Computed values

ZnGeN2 [R-3m, #166] (+1% equibiaxial strain in (0001)) was studied in MACE-MPA-0 (machine-learned potential), where its energy relative to the unstrained cell equals 2.799 meV/atom and its mean in-plane stress, positive in tension equals 4.393 GPa.
rhombohedral AlF3 (+3% equibiaxial strain in (0001)) was studied in BLYP (remark: doubtful), where its energy relative to the unstrained cell equals 9.572 meV/atom and its mean in-plane stress, positive in tension equals 4.785 GPa.
hexagonal InN ((0001) in-plane biaxial strain of +4.5%, no out-of-plane cell relaxation) was studied in PBE, where its energy relative to the unstrained cell equals 53.24 meV/atom and its mean in-plane stress, positive in tension equals 10.44 GPa.
ordered InP0.5As0.5 [F-43m, #216] ((001) in-plane biaxial strain of -2.4%, no out-of-plane cell relaxation) was studied in PBEsol, where its energy relative to the unstrained cell equals 15.10 meV/atom and its mean in-plane stress, positive in tension equals -3.685 GPa.
Within PET-OMAD-S (machine-learned potential), WC-type NbN (+2% equibiaxial strain in (11-20)) is found to have an energy relative to the unstrained cell of 16.91 meV/atom and a mean in-plane stress, positive in tension of 12.36 GPa.
Within PBE, AlH3 [R-3c] (+2% biaxial strain in the (10-10) plane) is found to have an energy relative to the unstrained cell of 1.813 meV/atom and a mean in-plane stress, positive in tension of 1.546 GPa.
Within r2SCAN, ordered Sc0.5In0.5N [P4/mmm, #123] (-3% equibiaxial strain in (001)) is found to have an energy relative to the unstrained cell of 29.04 meV/atom and a mean in-plane stress, positive in tension of -13.52 GPa.
cristobalite-type BPO4 [I-4] (+1% biaxial strain in the (110) plane) was studied in r2SCAN, where its energy relative to the unstrained cell equals 0.834 meV/atom and its mean in-plane stress, positive in tension equals 1.845 GPa.
Within r2SCAN, ordered Si0.5Sn0.5 [P-6m2, #187] (-2.4% equibiaxial strain in (0001)) is found to have an energy relative to the unstrained cell of 16.17 meV/atom and a mean in-plane stress, positive in tension of -4.138 GPa.
Within SevenNet-0 (machine-learned potential), BaAlGeH [P3m1] (-0.8% uniaxial strain along [0001]) is found to have an energy relative to the unstrained cell of 0.148 meV/atom and a uniaxial stress, positive in tension of -0.271 GPa.
Within r2SCAN, fluorite-type PtGa2 [Fm-3m, #225] (-3% equibiaxial strain in (110)) (remark: doubtful) is found to have an energy relative to the unstrained cell of 16.87 meV/atom.
Within EAM (force field), TiTaCo6 [P4/mmm, #123] (+3% equibiaxial strain in (100)) is found to have an energy relative to the unstrained cell of 10.05 meV/atom and a mean in-plane stress, positive in tension of 3.932 GPa.
Within PBEsol, GaAlN2 [R-3m] (+1.6% uniaxial strain along [0001], other dimensions held) is found to have an energy relative to the unstrained cell of 4.021 meV/atom and a uniaxial stress, positive in tension of 9.212 GPa.
periclase (MgO) (-0.5% equibiaxial strain in (001)) was studied in rigid-ion Morse (force field), where its energy relative to the unstrained cell equals 0.495 meV/atom and its mean in-plane stress, positive in tension equals -1.684 GPa.
Within Stillinger-Weber (force field), Zn5S2Te3 [R3m] (-0.75% uniaxial strain along [1-100]) is found to have an energy relative to the unstrained cell of 0.498 meV/atom and a uniaxial stress, positive in tension of -0.860 GPa.
Within PET-MAD-S 1.6 (machine-learned potential), antifluorite Mg2Sn (+3% equibiaxial strain in (001)) is found to have an energy relative to the unstrained cell of 12.70 meV/atom and a mean in-plane stress, positive in tension of 2.519 GPa.